- Tc$_2$Ti$_3$O$_{10}$ (#109): r²SCAN+U unit cell volume 1286 Å³, number of formula units Z 8
- V$_2$SrBa$_2$O$_8$ (#166): r2SCAN cell volume V (hexagonal axes) 601.0 Å³, number of formula units Z 3
- AuTa$_2$ (#67): r2SCAN unit cell volume (Z = 4) 214.0 Å³
- HfAl$_2$MgO$_6$ (#123): MACE-MPA-0 (machine-learned potential) cell volume 97.14 Å³, number of formula units Z 1
- Ba2Rh2Zn (R-3m): PET-MAD-S 1.6 (machine-learned potential) unit cell volume (hexagonal axes) 508.6 Å³, number of atoms in the cell 15
- α-hexalithium uranate: PBEsol unit cell volume (hexagonal axes) 444.5 Å³, number of formula units Z 3, volume per atom 11.40 Å³
- zinc difluoride (#137): r2SCAN cell volume 66.66 Å³, number of formula units Z 2, volume per atom 11.11 Å³
- CuSrTeF (#129): r²SCAN+rVV10 volume of the unit cell (Z = 2) 162.3 Å³
- Rh$_7$Li$_7$B$_4$ (#65): PBEsol conventional cell volume (36 atoms) 436.3 Å³, volume per atom 12.12 Å³
- InSc$_2$BN$_4$ (#160): rev-vdW-DF2 cell volume V (hexagonal axes) 248.3 Å³, number of formula units Z 3, volume per atom 10.35 Å³
- orthorhombic K4ZnSb2 (C2221): r2SCAN volume of the unit cell (Z = 4) 1098 Å³
- zinc telluride: PBE unit cell volume 235.7 Å³, number of formula units Z 4
- AgLiSr$_2$Te$_2$F$_2$ (#115): r2SCAN unit cell volume (8 atoms) 179.7 Å³, volume per atom 22.46 Å³
- SnSi$_2$CGe$_2$ (#156): r2SCAN cell volume V 234.9 Å³, number of formula units Z 2
- Ti$_2$SnHfO$_8$ (#5): r2SCAN unit cell volume 255.2 Å³, number of atoms in the cell 24, volume per atom 10.63 Å³
- AuW$_3$ (#223): r²SCAN+rVV10 volume of the unit cell (Z = 2) 127.2 Å³, volume per atom 15.90 Å³